Computed values

TPSS run on HfScAs in Pmm2 (remark: doubtful) finished: k at 589 nm = 2.508